* GeSiCSn [P3m1, trigonal]: rev-vdW-DF2 conventional cell volume (8 atoms) 147.7 Å³, volume per atom 18.47 Å³
* RhTe6Br3 [R-3, rhombohedral]: PBE unit cell volume (hexagonal axes) 1031 Å³, number of atoms in the cell 30
* calcium difluoride (CaF2) [Fm-3m, cubic]: r2SCAN cell volume 160.9 Å³, number of atoms in the cell 12, volume per atom 13.41 Å³
* CsBe4Sb3 [P4/mmm, tetragonal]: WC cell volume V 180.6 Å³, number of atoms in the cell 8
* La3In2 [Immm, orthorhombic]: PBEsol cell volume 305.0 Å³, number of atoms in the cell 10, volume per atom 30.50 Å³
* NbTi2O6 [P-3m1, trigonal]: MACE-MPA-0 (machine-learned potential) volume of the unit cell 89.91 Å³, number of atoms in the cell 9
* Cd2SnSe2Te [Imm2, orthorhombic]: PBEsol unit cell volume 301.4 Å³, number of formula units Z 2, volume per atom 25.12 Å³
* BaSe2S [P21, monoclinic]: r2SCAN unit cell volume 220.3 Å³, number of atoms in the cell 8, volume per atom 27.54 Å³